DFT results

With GGA-PBE, we obtain for L10 MnGa (P4/mmm) a unit-cell volume (Z = 1) of 26.84 Å³. Calculations on KClF2 (R-3m) with SevenNet-l3i5 (machine-learned potential) yield a cell volume V (hexagonal axes) of 270.1 Å³ and a number of atoms in the cell of 12. Calculations on SmFe4Al8 (P1) with r2SCAN meta-GGA yield a cell volume (26 atoms) of 389.5 Å³. With r2SCAN+rVV10, we obtain for Ti(CO3)2 (P63/mmc) a unit cell volume (Z = 2) of 220.9 Å³. Calculations on RbAl(OH)4 (I-4) with r2SCAN meta-GGA yield a volume of the conventional unit cell of 245.0 Å³, a number of atoms in the cell of 20 and a volume per atom of 12.25 Å³. Calculations on CsIn2 (Pm-3m) with r2SCAN meta-GGA yield a unit cell volume of 407.8 Å³ and a number of formula units Z of 3. With GGA-PBEsol, we obtain for IrPt2Cu (Pmmm) a unit cell volume of 55.91 Å³ and a number of formula units Z of 1. Calculations on Mg2Cu3Al2 (R-3m) with r2SCAN meta-GGA yield a unit cell volume (hexagonal axes) of 325.9 Å³, a number of atoms in the cell of 21 and a volume per atom of 15.52 Å³. With HSEsol, we obtain for B2 RhGa a volume of the conventional unit cell of 26.30 Å³ and a number of formula units Z of 1. Calculations on BeCd5O6 (P3m1) with SevenNet-l3i5 (machine-learned potential) yield a unit cell volume of 186.6 Å³ and a number of atoms in the cell of 12. Calculations on Ti4Zn3In (P4/mmm) with r2SCAN meta-GGA yield a cell volume V of 130.8 Å³ and a number of formula units Z of 1. Calculations on LiNi2As2 (I4/mmm) with GGA-PBEsol yield a conventional cell volume (Z = 2) of 150.4 Å³ and a volume per atom of 15.04 Å³. With r2SCAN+rVV10, we obtain for HfWO5 (Cc) a volume of the conventional unit cell of 1680 Å³ and a number of formula units Z of 20. Calculations on LuSeF (Cmcm) with r2SCAN+rVV10 yield a unit cell volume of 241.7 Å³, a number of atoms in the cell of 12 and a volume per atom of 20.14 Å³. With r2SCAN meta-GGA, we obtain for Mg12Ag6Al (R-3) a volume of the conventional unit cell (hexagonal axes, 57 atoms) of 1092 Å³. Calculations on TiPtNi2Si4 (Pm) with GGA-PBEsol yield a cell volume V (8 atoms) of 108.6 Å³. With PET-MAD-S 1.6 (machine-learned potential), we obtain for RhAsSe (P213) a unit cell volume (12 atoms) of 212.5 Å³. Calculations on rhombohedral LaFeO3 (R-3c) with vdW-DF2 (remark: doubtful) yield a cell volume V (hexagonal axes) of 374.1 Å³ and a number of formula units Z of 6. With BLYP, we obtain for M'-type LuTaO4 (remark: doubtful: it relaxed to a cell whose proportions differ from the given one's by over 8%) a conventional cell volume (Z = 2) of 157.4 Å³. Calculations on AgPdS4 (C2/m) with r2SCAN+rVV10 yield a cell volume of 269.0 Å³, a number of atoms in the cell of 12 and a volume per atom of 22.42 Å³. Calculations on CoWO3(SeO4) (P-1) with r2SCAN+U+rVV10 yield a unit cell volume (Z = 2) of 285.0 Å³. Calculations on Cd2Mg3S3Se2 (Imm2) with PET-OMAD-S (machine-learned potential) yield a unit cell volume of 494.5 Å³, a number of formula units Z of 2 and a volume per atom of 24.73 Å³. With GGA-PBE, we obtain for AgCl (P63mc) a unit cell volume (4 atoms) of 110.9 Å³. Calculations on W2MoS8O (Cmmm) with PET-MAD-S 1.6 (machine-learned potential) yield a cell volume V of 622.7 Å³ and a number of atoms in the cell of 24. Calculations on MnPtPd2Ni4 (P4mm) with PET-OMat-S (machine-learned potential) yield a unit cell volume of 103.5 Å³ and a number of atoms in the cell of 8. Calculations on BaSeP2O8 (C2/m) with SG4 yield a volume of the unit cell (24 atoms) of 333.5 Å³ and a volume per atom of 13.89 Å³. With r2SCAN+rVV10, we obtain for Rb2LaPuTe4 (P2/m) a volume of the unit cell of 316.3 Å³ and a number of atoms in the cell of 8. Calculations on ordered Zn0.5Cd0.5Se (P3m1) with MACE-MPA-0 (machine-learned potential) yield a volume of the unit cell (8 atoms) of 214.8 Å³. With r2SCAN+U, we obtain for CoGa2TeO8 (Cmmm) a unit-cell volume of 240.5 Å³ and a number of formula units Z of 2. With r2SCAN+rVV10, we obtain for Ir4Ge5Te3 (P1) a unit-cell volume (Z = 1) of 235.3 Å³ and a volume per atom of 19.61 Å³. With PET-OMat-S+D3(BJ) (machine-learned potential), we obtain for In4As3Sb (P3m1) a volume of the conventional unit cell of 241.6 Å³, a number of formula units Z of 1 and a volume per atom of 30.20 Å³. With PET-OMat-S (machine-learned potential), we obtain for RuAl5 (P-3m1) a unit cell volume of 94.63 Å³ and a number of atoms in the cell of 6.